Calculated properties

| Compound | Space group | System | Theory | Remark | Result |
|---|---|---|---|---|---|
| cubic Li₂FeGe | F4̄3m, No. 216 | - | DFT-r2SCAN | - | E_f -0.14 eV/atom |
| B13C2 | R-3m | dilute Si solute | DFT-r2SCAN | it replaces B | E_sol at the solubility limit 0.32 eV; misfit volume ΔV 7.6 Å³ per solute atom |
| cubic Mn₂CoAl | F4̄3m, No. 216 | dilute-limit Ru incorporation | DFT-r2SCAN | it replaces Co | E_sol at the solubility limit 0.25 eV; misfit volume ΔV 5.4 Å³ per solute atom |
| tetragonal YbB₂C | P4₂/mbc, No. 135 | - | DFT-r2SCAN | - | average Bader volume of Yb 13.4 Å³; average Bader volume of B 7.3 Å³; average Bader volume of C 13.8 Å³ |
| orthorhombic Rb₂AgTaS₄ | Fddd, No. 70 | - | r2SCAN+rVV10 | - | number of electrons in occupied 4p states per Rb atom 6.0; centre of gravity of the occupied Rb 4p states with respect to the top of the valence band -10.29 eV; number of electrons in occupied 4d states per Ag atom 9.8; centre of gravity of the occupied Ag 4d states with respect to the top of the valence band -3.39 eV; number of electrons in occupied 5d states per Ta atom 3.8; number of electrons in occupied 3p states per S atom 4.8 |
| tetragonal VCo₈ | I4/mmm, No. 139 | - | DFT-r2SCAN | - | elastic tensor component C11 387 GPa; elastic tensor component C12 48.2 GPa; elastic tensor component C13 158 GPa; elastic tensor component C33 275 GPa; elastic tensor component C44 163 GPa; elastic tensor component C66 59.9 GPa |
| monoclinic C₄H₁₀Cl₂N₆O₄Zn | P2₁/c, No. 14 | - | DFT-HSE06 | - | calculated Eg (direct) 6.27 eV; calculated Eg^SOC 6.11 eV |
| TaAs (101) (I4₁md)/Li₃Sb (110) (Fm3̄m), lattice match 3 | - | - | r2SCAN+rVV10 | - | shortest film–substrate distance 2.42 Å; interfacial dipole shift 1.16 eV |
| Cu₃Au (111) (Pm3̄m)/AlGaN₂ (010) (Pmc2₁) [wurtzite (10-10)] | - | - | r2SCAN+rVV10 | - | shortest film–substrate distance 2.02 Å; interfacial dipole shift 0.33 eV |
| trigonal cadmium selenide | P3₂21, No. 154 | (101̄3) slab | r2SCAN+rVV10 | - | specific surface energy 0.55 J m-2 |
| Y₂SiO₅ (1̄11) covered by Co (0001) | - | - | r2SCAN+rVV10 with HSE06 band edges | - | electron Schottky barrier 3.03 eV |
| monoclinic K₂ThSeS₂ | C2/m, No. 12 | - | r2SCAN+rVV10 | - | zz component of the S electric-field-gradient tensor in its principal axis system 0.37 ×10²¹ V/m²; sulfur electric field gradient (EFG) asymmetry parameter 0.76; magnitude of CQ(S) 0.624 MHz; highest ν_NQR(S) 0.340 MHz |
| GeSi8As7 | P2/m | (101) surface | DFT-r2SCAN | - | specific surface energy 0.17 J m-2 |
| AgBiP2S6 | P-1 | (101) surface, ending in AgS2 over Bi | r2SCAN+rVV10 | - | outward relaxation of surface S atoms relative to the slab center 0.07 Å; outward relaxation of surface Ag atoms relative to the slab center -0.94 Å |
| Cu5ZnSe4 | P-4 | - | DFT-r2SCAN | - | magnetization M 0.00 Bohr magnetons per atom |
| orthorhombic SrCaMgSi₂O₇ | Cmm2, No. 35 | - | DFT-r2SCAN | - | magnetization M 0.00 Bohr magnetons per atom |